Simulation summary

| formula | symmetry | case | theory | result | lab value |
|---|---|---|---|---|---|
| zinc-blende BP | F-43m | - | r2SCAN+rVV10 | density 2.98 g/cm³; energy above competing phases -305 meV/atom; cohesive energy 5.42 eV/atom | density = 2.97 g/cm³ (cubic), cohesive energy = 5.04 eV per atom (heats of formation) |
| Cr | Im-3m, cubic | spin-unpolarized | r²SCAN | density 7.63 g/cm³; cohesive energy 3.23 eV/atom; states at Fermi level 0.585 per eV per atom | Cr (Im-3m): cohesive energy = 95 kcal/mol (298 K); Cr (bcc, Im-3m): density = 7.2 g/cm³ (293 K) |
| MnBa2TlO5 | Ima2, orthorhombic | - | r2SCAN+U | density 7.28 g/cm³ | - |
| BeRuTi2P2 | P-4m2, tetragonal | - | r2SCAN+rVV10 | density 5.82 g/cm³; cohesive energy 5.58 eV/atom; states at Fermi level 0.52 per eV per atom | - |